compound & symmetry & system & theory & remark & surface energy σ [J m-2] \\
\hline
hexagonal NiYP & #194 & (10-10) slab, terminated by half a plane of Y, with NiP beneath & r²SCAN & - & 1.98 \\
monoclinic Sr2P2Se6 & #14 & (011) slab & r2SCAN+rVV10 & - & 0.37 \\
cubic Ir3Ru & #221 & (111) slab, 4.4 Å slab & TM & doubtful: it includes the strain energy of another functional's geometry & 3.02 \\
monoclinic Y4N3 & #12 & (31-1) slab & r²SCAN & - & 1.07 \\
hexagonal Bi3Sc5S & #193 & (11-22) slab, Bi-terminated, with 2 Sc beneath & r²SCAN & - & 0.76 \\
In3NP2 & Imm2 & (100) surface, 7.9 Å film & LDA & doubtful: it includes the strain energy of another functional's geometry & 0.82 \\
triclinic MoErO4Br & #2 & (-111) slab & r²SCAN & - & 0.48 \\
rhombohedral ordered Mg0.5Zn0.5TiO3 & #146 & (0001) slab & r2SCAN+rVV10 & - & 1.20 \\
hexagonal CdB2O4 & #173 & (11-20) slab & r²SCAN & - & 1.17 \\
triclinic Cu5O10As2 & #2 & (110) slab, CuO-terminated, with O beneath & r²SCAN & - & 0.47 \\
Nb2VC2 & C2/m & (010) surface, ending in Nb2VC2 over Nb2VC2 & r²SCAN & - & 2.13 \\
monoclinic Te2Se & #14 & (011) slab & r²SCAN & - & 0.08 \\